When Cs2SrCaF6 in No. 123 is calculated with r²SCAN, the electric field gradient Vzz at Cs is 0.039 ×10²¹ V/m², the ηQ(Cs) is 0.00, the magnitude of the Cs quadrupole coupling constant is 0.0032 MHz, the highest-frequency Cs NQR line is 0.0007 MHz, the electric field gradient Vzz at Sr is 4.52 ×10²¹ V/m² and the ηQ(Sr) is 0.00.
We ran r²SCAN on BaScPd2Ga2 in P-3m1 and found that its electric field gradient Vzz at Ga is 9.80 ×10²¹ V/m², its ηQ(Ga) is 0.00, its magnitude of the Ga quadrupole coupling constant is 40.5 MHz and its highest-frequency Ga NQR line is 20.3 MHz.